DFT results

- Na2CN2 (R-3m, no. 166): r²SCAN unit-cell volume (hexagonal axes) 232.9 Å³, number of formula units Z 3, volume per atom 15.53 Å³
- Cr2ScRbO8 (C2/m, no. 12): r²SCAN unit cell volume (24 atoms) 409.9 Å³
- Ga5P3Sb2 (R3m, no. 160): PET-OMat-S (machine-learned potential) cell volume V (hexagonal axes) 731.6 Å³, number of formula units Z 3
- Pt2OsSc8 (C2/m, no. 12): r²SCAN conventional cell volume 451.2 Å³, number of atoms in the cell 22, volume per atom 20.51 Å³
- Li2SO4·H2O (P21, no. 4): r²SCAN cell volume V 204.6 Å³, number of atoms in the cell 20, volume per atom 10.23 Å³
- NiFe3 (P4/mmm, no. 123): r²SCAN cell volume V (Z = 1) 46.32 Å³
- AlB5P6 (Amm2, no. 38): GFN1-xTB (tight binding) unit cell volume 422.0 Å³, number of atoms in the cell 24
- CoNiSi4 (Pmmn): r²SCAN unit cell volume 151.6 Å³, number of formula units Z 2